compound; space group; case; functional; remark; result
C24H32CuN4O6; P-1; (011) surface, ending in 2 H (out of C2H3) over O, H (out of 3 H), 2 H (out of 3 H), 2 H, C, N, C2H (out of C2H3) and 2 C, from the bulk band edges; r²SCAN+rVV10; -; surface ionization potential 4.66 eV
Ba4GeSiS8; Pmc21; (100) surface, ending in S over Ba2SiS2, from the bulk band edges; r²SCAN+rVV10; -; surface ionization potential 5.93 eV
Rb2Pb4O7; P-1; (01-1) surface, ending in 2 Rb over O, from the bulk band edges; HSE; -; surface ionization potential 4.21 eV
BaSrCa2Te4; P2/m; (10-1) surface, ending in BaCaTe2 over Te, from the bulk band edges; HSE; -; surface ionization potential 4.62 eV
Sr3Cu3(PO4)4; C2/c; (10-1) surface, ending in SrO over O, P, O, O, Cu, O, PO, O, O, SrCu, O, O, PO, O, Cu, O, O, P, O, SrO, SrO, O, P, O, O, Cu, O and O, from the bulk band edges; HSE; -; surface ionization potential 6.05 eV
CuGaTeS; Cc; (11-1) surface, ending in Cu over S, from the bulk band edges; HSE; -; surface ionization potential 5.66 eV
RhSnTe; P21/c; (110) surface, 8.8 Å film; HISS+SOC; doubtful; surface ionization potential 5.19 eV
V2O3; Iba2; (110) surface, ending in V over 3 O, from the bulk band edges; r²SCAN+U; -; surface ionization potential 4.39 eV
Er2SiO4Se; Pbcm, no. 57; (100) surface; r²SCAN; 4f levels left out; surface ionization potential 5.78 eV
BaMg2Sb2 (barium magnesium antimonide); I4/mmm, no. 139; (001) surface, top layer half a layer of Ba, then Sb, from the bulk band edges; r²SCAN+rVV10; -; surface ionization potential 2.14 eV
Sr3Te2Se; P-3m1, no. 164; (10-11) surface, top layer half a layer of Sr, then Te, Sr and Se, from the bulk band edges; r²SCAN+rVV10; -; surface ionization potential 4.29 eV
K2PdAs2 (potassium palladium arsenide); Cmcm, no. 63; (100) surface, top layer As, then K2Pd, from the bulk band edges; r²SCAN+rVV10; -; surface ionization potential 3.18 eV
CuTi2O2(PO4)2; P21/c; (10-1) surface, ending in TiO2 over O, from the bulk band edges; HSE; -; surface ionization potential 8.56 eV
GeSc2Te4; I-4m2, no. 119; (100) surface, 8.7 Å film; rSCAN; -; surface ionization potential 4.91 eV
Ba3CrO5 (barium chromium oxide); I4/mcm, no. 140; (101) surface, top layer half a layer of O, then O and Ba, from the bulk band edges; r²SCAN+U; -; surface ionization potential 3.59 eV
KBH4; P42/nmc; (110) surface, ending in 2 H over KB, from the bulk band edges; HSE; -; surface ionization potential 7.67 eV
intermetallic Ti2Pd2InBi; I-42d, no. 122; (101) surface, top layer TiBi, then Pd and TiIn, from the bulk band edges; r²SCAN; -; surface ionization potential 4.24 eV
Fe2(SeO4)3; P2_1/c, no. 14; (10-1) surface, top layer 3 O, then O, Se and O, from the bulk band edges; HSE; -; surface ionization potential 11.08 eV
Pr2SiO4(CN2); P-1, no. 2; (001) surface, top layer ON, then Pr, from the bulk band edges; HSE; 4f levels left out; surface ionization potential 6.07 eV
ScInS3 (scandium indium sulfide); -; neutral Sc vacancy defect in a sheet, 20-atom cell; HSE12; doubtful: the cell, or its vacuum, may be too small for this result; ionization potential 7.19 eV
In2MoO6 (indium molybdenum oxide); P4_2/mnm, no. 136; (100) surface, top layer O, then 2 O, from the bulk band edges; r²SCAN; -; surface ionization potential 7.81 eV
AsP; C2/m, no. 12; sheet, 1 layer; r²SCAN+D3(BJ); -; surface ionization potential 6.03 eV
ordered InSe0.5S0.5; Pmn2_1, no. 31; (100) surface, 10.1 Å film; r²SCAN; -; surface ionization potential 5.75 eV
C2H10F10N2Np2; C2/c, no. 15; (100) surface, top layer F, then 2 F, from the bulk band edges; r²SCAN+rVV10; -; surface ionization potential 6.76 eV
CaFe3O5 (calcium iron oxide); Cmcm, no. 63; (130) surface, top layer CaO, then 2 O, from the bulk band edges; HSE; -; surface ionization potential 4.06 eV
NaIO2F2; Cmcm, no. 63; (111) surface, top layer half a layer of NaF2, then O, from the bulk band edges; HSE; -; surface ionization potential 8.30 eV
MgSnSi2O6; R3, no. 146; sheet, 1 layer; r²SCAN+D3(BJ); doubtful; surface ionization potential 4.76 eV
Ba9La2S12 (barium lanthanum sulfide); C2/m, no. 12; (101) surface, top layer 2 S, then Ba9La2S8, from the bulk band edges; r²SCAN+rVV10; -; surface ionization potential 4.81 eV
SnPtS2Se2; C2/m; sheet, 2 layers; rev-vdW-DF2; -; surface ionization potential 5.82 eV
RbLiO (rubidium lithium oxide); Pnma, no. 62; (010) surface, 8.7 Å film; LDA; -; surface ionization potential 3.04 eV
Ge2Bi2Se5; -; sheet, -0.5% biaxial strain in its plane; r²SCAN; -; ionization potential 5.59 eV
BaSrSiS4; P21/m; (010) surface, ending in half a plane of S over BaSrSiS2, from the bulk band edges; HSE; -; surface ionization potential 6.58 eV